First-principles data

Calculations on Zn5Cu2La5 (C2/m) with DFT (r2SCAN) yield an E_f of -0.24 eV per atom.
Calculations on BaTeF6 (P2_12_12_1) with DFT (r2SCAN) yield an E_f of -3.00 eV per atom.
With hybrid DFT (HSE06), we obtain for AlB4P5 (Imm2) a calculated direct band gap of 1.180 eV.
With r2SCAN+rVV10, we obtain for NiPdS4 (C2/c) a Drude plasma energy ħΩ_p of 0.59 eV, a root mean square (RMS) electron velocity on the Fermi surface of 1.94 ×10⁵ m/s, a ρλ of 287 ×10⁻¹⁶ Ω m², an ωp,min of 0.41 eV, an ωp,max of 0.77 eV and a ρλ along the most favorable axis of 182 ×10⁻¹⁶ Ω m².
With DFT (r2SCAN), we obtain for Ga2AgNb (P4/mmm) a volume per atom of 16.2 Å^3/atom.
Calculations on Ni2MgO3 (Immm) (at 600 K) with r2SCAN+U yield a size of cubic forces relative to harmonic forces in per cent for classical thermal motion of 23, a Γ_4ph as a percentage of Γ_total for heat-carrying phonons of 13 and a 100 × κC/(κP + κC) of 3.
With MACE-MPA-0 (machine-learned potential), we obtain for GaPOS3 (P1) a bulk modulus K of 20 GPa.
Calculations on 6H-PbI2 (P3m1) with r2SCAN shifted to the HSE06 gap + SOC yield a calculated E_onset − Eg of 0.05 eV, an absorption threshold for vertical transitions at α = 10 μm⁻¹ of 2.67 eV, an α_direct at λ = 589 nm of 0.98 per μm and a η_max of an ideal 0.5 μm thick solar cell (direct transitions only) of 19.7 %.